Simulation summary

r²SCAN+rVV10 predicts that the (100) surface plane of monoclinic Ge2AsTe4 [C2/m, monoclinic] (terminated by a half layer of As, with 2 Te beneath) has a surface formation energy of 0.2 J/m2.

an optimally tuned hybrid with spin-orbit coupling predicts that monoclinic InNbO3 [C2/m, monoclinic] has a calculated band-gap energy of 3.1 eV.

r2SCAN meta-GGA gives monoclinic La5Nb2O12 [C2/m, monoclinic] a Nb–O nearest-neighbor distance of 1.96 Å and a La–O nearest-neighbor distance of 2.42 Å.

r²SCAN with HSE06 band edges gives Ge_La in hexagonal La3CuGeS7 [P6_3, hexagonal] a zero-phonon line for electron capture in charge state 0 of 2.06 eV, a relaxation energy E_rel (electron capture, initial charge 0) of 0.36 eV, a mean phonon energy ħω for electron capture at q = 0 of 22 meV, a Huang–Rhys factor S (lower bound, electron capture, q = 0) of 16.1, a classical CC-diagram barrier to nonradiative electron trapping by a defect of charge 0 of 2.01 eV and a photoluminescence peak energy for radiative recombination of a conduction-band electron with the defect in charge state 0 of 1.70 eV.

r²SCAN + SOC gives mobile holes (h⁺) in triclinic IrP3O9 [P-1, triclinic] (remark: The holes are so heavy that they may hop rather than move in bands, which the calculation assumes) a thermopower at 600 K for a doping level of 1e+18 cm⁻³ of 769 uV/K, a thermopower at 600 K for a doping level of 1e+19 cm⁻³ of 570 uV/K, a thermopower at 600 K for a doping level of 1e+20 cm⁻³ of 371 uV/K and a thermopower at 600 K for a doping level of 1e+21 cm⁻³ of 168 uV/K.

r2SCAN meta-GGA gives the (011) surface plane of orthorhombic Y3BO3N2 [Pmmm, orthorhombic] a surface formation energy of 0.8 J/m2.

r2SCAN meta-GGA gives monoclinic La3YNi2 [C2/m, monoclinic] a bare plasma frequency ωpl of 2.08 eV, an rms band velocity at the Fermi level of 2.33 ×10⁵ m/s, a resistivity–mean free path product (ρλ) of 29.1 ×10⁻¹⁶ Ω m², a minimum plasma frequency of 1.38 eV, a largest principal plasma frequency of 2.84 eV and a figure of merit ρλ along the optimal transport axis of 17.3 ×10⁻¹⁶ Ω m².

optPBE-vdW gives V_Ni[0] (next to 2 Fe, 2 Mn and 8 Ni) in tetragonal MnFeNi6 [P4/mmm, tetragonal] (32-atom supercell, referenced to the pure elements) (remark: doubtful: it includes the strain energy of another functional's geometry) a formation energy E_f of 1.4 eV.

DFT (PBEsol) gives rhombohedral Mo3Si4C7 [R3m, rhombohedral] (at 10 GPa) (remark: doubtful: the average over energy may be far from the value at the Fermi level itself, and can even change the other way) an average DOS within approximately ±0.4 eV of the Fermi level of 0.350 states/eV per atom.

HSE06 hybrid DFT gives monoclinic RbAgFe2Cl8 [C2/m, monoclinic] a calculated band-gap energy of 2.7 eV.

r²SCAN + SOC predicts that holes in kalsilite (KAlSiO4) [P63] has a thermopower at 600 K for a doping level of 1e+18 cm⁻³ of 804 uV/K, a thermopower at 600 K for a doping level of 1e+19 cm⁻³ of 606 uV/K, a thermopower at 600 K for a doping level of 1e+20 cm⁻³ of 408 uV/K and a thermopower at 600 K for a doping level of 1e+21 cm⁻³ of 215 uV/K.

r²SCAN+rVV10 with HSE06 band edges gives F on O's site in C6H7BrO3 [P212121] (site 4a at 0.18 0.53 0.74, in equilibrium with the phases into which the crystal would decompose) (remark: Its formation energy is below zero at every Fermi level, so either the crystal takes up this defect in bulk, or a competing phase that would limit it isn't listed) an E_f(q = +1, EF = E_VBM) of -2.76 eV, an E_f(q = 0, EF = E_VBM) of -0.32 eV and an E_f(q = -1, EF = E_VBM) of 3.46 eV.

r2SCAN meta-GGA gives tetragonal MgRhPtSn [I-4m2, tetragonal] a calculated fundamental gap including spin–orbit effects of 0.00 eV.

DFT (PBEsol) predicts that CsRb4Br5 [Immm] has an electron effective mass of 0.37 mₑ.

r2SCAN meta-GGA predicts that the (10-11) surface plane of rhombohedral boron carbide [R-3m, rhombohedral] (terminated by a half layer of B, with B and 2 B beneath) has an E_vac − EF of 5.1 eV.

r2SCAN meta-GGA predicts that monoclinic Ba2Pd2TeSeO12 [C2, monoclinic] has a calculated band-gap energy of 1.9 eV.